DFT results

C2Cl10O2Pt5 (P-1)
functional: r2SCAN+D4
net magnetic moment: 0.00 μB per formula unit

CaIr2P2Th (P-3m1)
functional: r2SCAN meta-GGA
magnetic moment per formula unit: 0.00 μB